[DFT-PBEsol] orthorhombic As₂In₄NP [Amm2]: unit cell volume (16 atoms) = 382.0 Å³
[DFT-r2SCAN] monoclinic Ga2S3 [Cc]: unit cell volume (Z = 4) = 439.4 Å³
[PET-MAD-S 1.6 (machine-learned potential)] rhombohedral Ga₂N₅Sc₂Y [R3̄m]: unit cell volume (hexagonal axes, Z = 3) = 334.3 Å³, volume per atom = 11.14 Å³
[MACE-MPA-0 (machine-learned potential)] Ga3AlP2Sb2 [P3m1]: unit cell volume = 200.9 Å³, number of formula units Z = 1
[DFT-r2SCAN] Na2LiN9 [C2/m]: unit cell volume (24 atoms) = 309.5 Å³
[DFT (LDA)] orthorhombic Cu₂GeHgSe₂Te₂ [Fmm2]: unit cell volume = 796.5 Å³, number of formula units Z = 4
[GFN1-xTB (tight binding)] dhcp Ag: unit cell volume = 75.69 Å³, number of atoms in the cell = 4
[DFT-PBEsol] hexagonal AsLu₄PSe₃ [P6̄m2]: unit cell volume (Z = 1) = 224.9 Å³
[DFT-PBE] GeScInTe4 [I-4m2]: unit cell volume = 431.6 Å³, number of atoms in the cell = 14
[DFT-PBEsol] L12 YAl3 [Pm-3m]: unit cell volume (4 atoms) = 75.11 Å³
[PET-OMat-S (machine-learned potential)] TaMnRuAl [F-43m]: unit cell volume (16 atoms) = 227.1 Å³
[DFT-PBEsol] monoclinic AlAs₂Ba₄InSn₂ [Pm]: unit cell volume = 356.3 Å³, number of formula units Z = 1, volume per atom = 35.63 Å³
[DFT-r2SCAN] trigonal C₆FeMn₂N₆ [P3̄1m]: unit cell volume = 199.3 Å³, number of formula units Z = 1
[DFT-r2SCAN] orthorhombic AlHfNTi₂ [Cmcm]: unit cell volume (20 atoms) = 295.0 Å³, volume per atom = 14.75 Å³
[vdW-DF3-opt2] triclinic Al₃LiN₄Sr [P1̄]: unit cell volume (36 atoms) = 414.4 Å³, volume per atom = 11.51 Å³
[PET-OMAD-S (machine-learned potential)] Mg5S4Se [I4/mmm]: unit cell volume = 359.5 Å³, number of atoms in the cell = 20, volume per atom = 17.98 Å³
[DFT-HSE06] Hg2BeTe3 [Cc]: unit cell volume = 724.8 Å³, number of formula units Z = 4
[DFT-r2SCAN] orthorhombic CoMo₄Nb [Cmm2] (remark: doubtful: a missing or small moment may come from starting with too little spin, or none): unit cell volume = 180.7 Å³, number of atoms in the cell = 12
[PET-MAD-S 1.6 (machine-learned potential)] SrHF [P4/nmm]: unit cell volume = 97.97 Å³, number of atoms in the cell = 6, volume per atom = 16.33 Å³
[DFT-HSE06] monoclinic BrHORb₂ [P2₁/m]: unit cell volume = 271.6 Å³, number of atoms in the cell = 10
[DFT-r2SCAN] CsRbPd2F6 [Fm-3m]: unit cell volume = 652.0 Å³, number of formula units Z = 4
[r2SCAN+rVV10] monoclinic Ba₅CaTe₆ [C2/m]: unit cell volume = 990.7 Å³, number of atoms in the cell = 24
[r2SCAN0] hexagonal O₉P₃Sc [P6̄c2]: unit cell volume (26 atoms) = 389.2 Å³
[N12] tetragonal Hg₃MgTe₄ [P4̄m2]: unit cell volume (8 atoms) = 278.4 Å³
[DFT-r2SCAN] monoclinic NiP₄Si₅ [P2₁]: unit cell volume (Z = 2) = 356.6 Å³
[DFT-r2SCAN] rhombohedral As₂GaIn [R3m]: unit cell volume (hexagonal axes) = 614.8 Å³, number of formula units Z = 6
[DFT-r2SCAN] tetragonal BLiMgN₂ [I4̄m2]: unit cell volume (10 atoms) = 125.6 Å³, volume per atom = 12.56 Å³
[r2SCAN+U] monoclinic Cr₂MoNa₃O₆ [C2/m]: unit cell volume = 256.1 Å³, number of formula units Z = 2
[DFT-r2SCAN] cubic Al₃O₆Sr₂ [I4̄3m]: unit cell volume = 811.8 Å³, number of atoms in the cell = 44, volume per atom = 18.45 Å³
[PET-OMat-S (machine-learned potential)] cubic CoFeGeMn [F4̄3m]: unit cell volume = 184.5 Å³, number of formula units Z = 4, volume per atom = 11.53 Å³
[DFT-r2SCAN] hexagonal Bi₃PZr₅ [P6₃/mcm]: unit cell volume (18 atoms) = 400.9 Å³
[MACE-MPA-0 (machine-learned potential)] monoclinic Ba₄Ge₂S₃Se₄Te [Pm]: unit cell volume (14 atoms) = 453.8 Å³